DFT-r2SCAN run on Ru₃ScV₂ (P4/mmm, tetragonal) finished: E_hull = 15 meV/atom, energy of cohesion = 5.82 eV/atom, D(E_F) = 0.71 per eV per atom, band value of the electronic specific heat coefficient = 10.02 mJ/(mol K²), mass per unit volume = 8.71 g cm⁻³
DFT-r2SCAN run on Co6Al5Ge (Cmmm) finished: E_hull = 9 meV/atom, energy of cohesion = 4.64 eV/atom, D(E_F) = 0.23 per eV per atom, band value of the electronic specific heat coefficient = 6.4 mJ/(mol K²), mass per unit volume = 6.79 g cm⁻³
DFT-r2SCAN run on Al₆Mo (Cmcm, orthorhombic) finished: E_hull = 120 meV/atom, energy of cohesion = 3.99 eV/atom, D(E_F) = 0.37 per eV per atom, band value of the electronic specific heat coefficient = 6.02 mJ/(mol K²), mass per unit volume = 3.68 g cm⁻³
DFT-r2SCAN run on NPdTi₂ (Cmcm, orthorhombic) finished: E_hull = 22 meV/atom, energy of cohesion = 5.84 eV/atom, D(E_F) = 0.48 per eV per atom, band value of the electronic specific heat coefficient = 4.56 mJ/(mol K²), mass per unit volume = 7.09 g cm⁻³
DFT-r2SCAN run on CrRu₂ (Cm, monoclinic) finished: E_hull = 79 meV/atom, energy of cohesion = 5.28 eV/atom, D(E_F) = 0.82 per eV per atom, band value of the electronic specific heat coefficient = 5.79 mJ/(mol K²), mass per unit volume = 10.53 g cm⁻³
DFT-r2SCAN run on monoclinic rhenium dioxide (ReO2) finished: E_hull = 86 meV/atom, energy of cohesion = 5.97 eV/atom, D(E_F) = 0.09 per eV per atom, band value of the electronic specific heat coefficient = 0.63 mJ/(mol K²), mass per unit volume = 11.14 g cm⁻³, E_form (SOC) = -1.539 eV/atom [experimental value: density 11.4 g/cm³ (distorted rutile), formation enthalpy -432.6 kJ/mol, or -1.495 eV/atom (monoclinic, 298 K)]
DFT-r2SCAN run on GaS₅Sr₂Zr (Cmc2₁, orthorhombic) finished: E_hull = 73 meV/atom, energy of cohesion = 4.80 eV/atom, D(E_F) = 0.22 per eV per atom, band value of the electronic specific heat coefficient = 4.59 mJ/(mol K²), mass per unit volume = 3.98 g cm⁻³
DFT-r2SCAN run on CrV (Pm3̄m, cubic) finished: E_hull = 29 meV/atom, energy of cohesion = 4.05 eV/atom, D(E_F) = 0.96 per eV per atom, band value of the electronic specific heat coefficient = 4.54 mJ/(mol K²), mass per unit volume = 6.70 g cm⁻³
DFT-r2SCAN run on AuCu₃Zn₆ (P2₁/m, monoclinic) finished: E_hull = 36 meV/atom, energy of cohesion = 2.50 eV/atom, D(E_F) = 0.24 per eV per atom, band value of the electronic specific heat coefficient = 5.7 mJ/(mol K²), mass per unit volume = 9.63 g cm⁻³, E_form (SOC) = -0.114 eV/atom
r²SCAN+rVV10 run on Nb₂RhSe₆ (C2/m, monoclinic) finished: E_hull = 75 meV/atom, energy of cohesion = 4.74 eV/atom, D(E_F) = 0.30 per eV per atom, band value of the electronic specific heat coefficient = 6.39 mJ/(mol K²), mass per unit volume = 6.43 g cm⁻³
DFT-r2SCAN run on PdPtAuAl (P4mm) finished: E_hull = 26 meV/atom, energy of cohesion = 4.85 eV/atom, D(E_F) = 0.28 per eV per atom, band value of the electronic specific heat coefficient = 2.60 mJ/(mol K²), mass per unit volume = 14.34 g cm⁻³, E_form (SOC) = -0.630 eV/atom
DFT-r2SCAN run on La₂Pt₄Sb₃Zn (P4̄m2, tetragonal) finished: E_hull = 33 meV/atom, energy of cohesion = 4.96 eV/atom, D(E_F) = 0.43 per eV per atom, band value of the electronic specific heat coefficient = 10.2 mJ/(mol K²), mass per unit volume = 11.27 g cm⁻³, E_form (SOC) = -0.966 eV/atom
DFT-r2SCAN run on HfZr7 (Immm) finished: E_hull = 37 meV/atom, energy of cohesion = 5.75 eV/atom, D(E_F) = 1.01 per eV per atom, band value of the electronic specific heat coefficient = 19.12 mJ/(mol K²), mass per unit volume = 7.34 g cm⁻³, E_form (SOC) = 0.024 eV/atom
DFT-r2SCAN run on Co₂GeZn (P4/mmm, tetragonal) finished: E_hull = 78 meV/atom, energy of cohesion = 3.70 eV/atom, D(E_F) = 0.39 per eV per atom, band value of the electronic specific heat coefficient = 3.64 mJ/(mol K²), mass per unit volume = 9.16 g cm⁻³
DFT-r2SCAN run on AlBaGa₂Ru (P4/mmm, tetragonal) finished: E_hull = 124 meV/atom, energy of cohesion = 4.03 eV/atom, D(E_F) = 0.51 per eV per atom, band value of the electronic specific heat coefficient = 5.95 mJ/(mol K²), mass per unit volume = 5.97 g cm⁻³
DFT-r2SCAN run on Ba₂GeIr₃O₁₂ (R3̄m, rhombohedral) finished: E_hull = 74 meV/atom, energy of cohesion = 5.03 eV/atom, D(E_F) = 0.09 per eV per atom, band value of the electronic specific heat coefficient = 4.0 mJ/(mol K²), mass per unit volume = 7.62 g cm⁻³, E_form (SOC) = -1.521 eV/atom
r²SCAN+rVV10 run on BiMg₂Sn (P4/mmm, tetragonal) finished: E_hull = 161 meV/atom, energy of cohesion = 2.49 eV/atom, D(E_F) = 0.40 per eV per atom, band value of the electronic specific heat coefficient = 3.72 mJ/(mol K²), mass per unit volume = 6.31 g cm⁻³, E_form (SOC) = -0.067 eV/atom
DFT-r2SCAN run on FeRh₂Ru (P4/mmm, tetragonal) finished: E_hull = 96 meV/atom, energy of cohesion = 5.49 eV/atom, D(E_F) = 0.72 per eV per atom, band value of the electronic specific heat coefficient = 6.84 mJ/(mol K²), mass per unit volume = 11.29 g cm⁻³
DFT-r2SCAN run on CaFeIr (Imma) finished: E_hull = 51 meV/atom, energy of cohesion = 4.88 eV/atom, D(E_F) = 0.67 per eV per atom, band value of the electronic specific heat coefficient = 4.77 mJ/(mol K²), mass per unit volume = 9.19 g cm⁻³, E_form (SOC) = -0.254 eV/atom
DFT-r2SCAN run on CrS₆Ti₃ (P3̄1c, trigonal) finished: E_hull = 2 meV/atom, energy of cohesion = 5.02 eV/atom, D(E_F) = 0.42 per eV per atom, band value of the electronic specific heat coefficient = 10.0 mJ/(mol K²), mass per unit volume = 3.64 g cm⁻³ [experimental value: Cr0.3333TiS2 (alloy): Sommerfeld coefficient 70 mJ/(mol K²)]
DFT-r2SCAN run on La₄Sr (I4/mmm, tetragonal) finished: E_hull = 29 meV/atom, energy of cohesion = 3.48 eV/atom, D(E_F) = 1.07 per eV per atom, band value of the electronic specific heat coefficient = 12.65 mJ/(mol K²), mass per unit volume = 5.10 g cm⁻³
DFT-r2SCAN run on AlInSn₂Sr₃ (Imm2, orthorhombic) finished: E_hull = 14 meV/atom, energy of cohesion = 3.21 eV/atom, D(E_F) = 0.28 per eV per atom, band value of the electronic specific heat coefficient = 4.55 mJ/(mol K²), mass per unit volume = 4.62 g cm⁻³, E_form (SOC) = -0.657 eV/atom
r²SCAN+rVV10 run on LaTiTe3 (C2/m) finished: E_hull = 46 meV/atom, energy of cohesion = 4.66 eV/atom, D(E_F) = 0.23 per eV per atom, band value of the electronic specific heat coefficient = 2.65 mJ/(mol K²), mass per unit volume = 6.31 g cm⁻³, E_form (SOC) = -1.325 eV/atom
DFT-r2SCAN run on InY₂Zn₂ (P4/mbm, tetragonal) finished: E_hull = 12 meV/atom, energy of cohesion = 3.23 eV/atom, D(E_F) = 0.69 per eV per atom, band value of the electronic specific heat coefficient = 8.15 mJ/(mol K²), mass per unit volume = 6.20 g cm⁻³